Calculated properties

We ran r2SCAN on cubic BiKF6 (Ia-3, No. 206) and found that its mean Bader charge (K) is 0.93 e, its mean Bader charge (Bi) is 3.03 e and its mean Bader charge (F) is -0.66 e.
When rhombohedral ZrScPTe (R3m, No. 160) is calculated with r2SCAN, the mean Bader charge (Sc) is 1.55 e, the mean Bader charge (Zr) is 1.65 e, the mean Bader charge (P) is -1.99 e and the mean Bader charge (Te) is -1.21 e.
We ran r2SCAN+rVV10 on triclinic C10H12O4N2 (P-1, No. 2) and found that its mean Bader charge (C) is 0.50 e, its mean Bader charge (H) is 0.21 e, its mean Bader charge (O) is -1.23 e and its mean Bader charge (N) is -1.31 e.
We ran r2SCAN on tetragonal CuNi9Cr2 (P4/mmm, No. 123) and found that its mean Bader charge (Cr) is 0.85 e, its mean Bader charge (Ni) is -0.19 e and its mean Bader charge (Cu) is 0.03 e.
We ran r2SCAN on Na3TbEr2S6 (C2/m) and found that its mean Bader charge (Na) is 0.87 e, its mean Bader charge (Tb) is 1.96 e, its mean Bader charge (Er) is 1.97 e and its mean Bader charge (S) is -1.42 e.
When monoclinic MoNbTe4 (C2/m, No. 12) is calculated with r2SCAN+rVV10, the mean Bader charge (Nb) is 1.23 e, the mean Bader charge (Mo) is 0.76 e and the mean Bader charge (Te) is -0.50 e.
When monoclinic MoW2YO8 (P2/c, No. 13) is calculated with r2SCAN+U, the mean Bader charge (Y) is 2.28 e, the mean Bader charge (W) is 2.88 e, the mean Bader charge (Mo) is 2.04 e and the mean Bader charge (O) is -1.26 e.
When YAu4Sn (P6/mmm) is calculated with r2SCAN, the mean Bader charge (Y) is 1.84 e, the mean Bader charge (Au) is -0.56 e and the mean Bader charge (Sn) is 0.40 e.